Calculated properties

Task: estimate the MACE-MPA-0 (machine-learned potential) result for SnHfSi2O8 (Pmmm).
Answer: cell volume V (Z = 1) 125.7 Å³ and volume per atom 10.47 Å³

Q: What does HSE12s give for HfTi5C4 (#156)?
A: The unit cell volume is 125.8 Å³ and the number of formula units Z is 1.